First-principles data

Q: What does r2SCAN give for NiPdTe (space group Pnma)?
A: The volumetric mass density is 9.66 g/cm^3, the cohesive energy is 3.78 eV per atom and the N(E$_{F}$) is 0.55 per eV per atom.

Task: estimate the r2SCAN result for ReSbO$_{6}$ (space group R$\bar{3}$).
Answer: volumetric mass density 6.90 g/cm^3, E$_{compound}$ − E$_{competing}$ phases 45 meV per atom and cohesive energy 4.89 eV per atom

Task: estimate the r²SCAN+rVV10 result for Bi$_{2}$TiO$_{5}$ (space group I4mm).
Answer: volumetric mass density 6.76 g/cm^3 and cohesive energy 4.98 eV per atom

Q: What does r2SCAN give for CoPdAs (space group P4/nmm)?
A: The volumetric mass density is 9.71 g/cm^3, the E$_{compound}$ − E$_{competing}$ phases is -20 meV per atom, the cohesive energy is 4.18 eV per atom and the N(E$_{F}$) is 0.19 per eV per atom.

Task: estimate the r2SCAN result for CaZrGeO$_{5}$ (space group P$\bar{1}$).
Answer: volumetric mass density 4.43 g/cm^3, E$_{compound}$ − E$_{competing}$ phases 10 meV per atom and cohesive energy 6.21 eV per atom

Task: estimate the r²SCAN+rVV10 result for rubidium hexachlorostannate (space group Fm$\bar{3}$m).
Answer: volumetric mass density 3.32 g/cm^3, E$_{compound}$ − E$_{competing}$ phases -162 meV per atom and cohesive energy 3.28 eV per atom

Q: What does r²SCAN+U+rVV10 give for Tl3V2Br9 (space group P-3m1)?
A: The volumetric mass density is 5.86 g/cm^3 and the E$_{compound}$ − E$_{competing}$ phases is 34 meV per atom.

Q: What does r2SCAN give for LuPaPt4 (space group I4mm)?
A: The volumetric mass density is 17.19 g/cm^3, the E$_{compound}$ − E$_{competing}$ phases is -12 meV per atom, the cohesive energy is 6.79 eV per atom and the N(E$_{F}$) is 0.39 per eV per atom.

Q: What does r2SCAN give for PtZnSb (space group F$\bar{4}$3m)?
A: The volumetric mass density is 10.69 g/cm^3, the cohesive energy is 3.70 eV per atom and the N(E$_{F}$) is 0.326 per eV per atom.

Q: What does r²SCAN+rVV10 give for TlSnSbSe3 (space group P-1)?
A: The volumetric mass density is 6.83 g/cm^3, the E$_{compound}$ − E$_{competing}$ phases is 10 meV per atom and the cohesive energy is 3.20 eV per atom.

Q: What does r2SCAN give for Sr2ZnP2 (space group I4/mmm)?
A: The volumetric mass density is 3.384 g/cm^3, the average nearest-neighbour interatomic distance is 2.530 Å, the a is 4.413 Å, the unit-cell edge length c is 15.25 Å and the d$_{avg}$ (P site to first-shell neighbours) is 2.187 Å.

Q: What does r2SCAN give for MgZrF6 (space group Cmcm)?
A: The volumetric mass density is 2.75 g/cm^3, the E$_{compound}$ − E$_{competing}$ phases is 46 meV per atom and the cohesive energy is 5.51 eV per atom.

Task: estimate the r2SCAN result for SrPbLu$_{2}$O$_{6}$ (space group P2$_{1}$).
Answer: volumetric mass density 8.91 g/cm^3, E$_{compound}$ − E$_{competing}$ phases 63 meV per atom and cohesive energy 5.87 eV per atom

Q: What does r2SCAN give for Li$_{2}$Pd (space group P6/mmm)?
A: The volumetric mass density is 4.82 g/cm^3, the E$_{compound}$ − E$_{competing}$ phases is -30 meV per atom, the cohesive energy is 2.76 eV per atom and the N(E$_{F}$) is 0.23 per eV per atom.

Q: What does r²SCAN+U give for Cr2V3O6 (space group C2)?
A: The volumetric mass density is 5.22 g/cm^3, the E$_{compound}$ − E$_{competing}$ phases is 73 meV per atom and the N(E$_{F}$) is 0.37 per eV per atom.

Q: What does r²SCAN+rVV10 give for CsInS$_{2}$ (space group C2/c)?
A: The volumetric mass density is 3.87 g/cm^3, the E$_{compound}$ − E$_{competing}$ phases is 73 meV per atom and the cohesive energy is 3.53 eV per atom.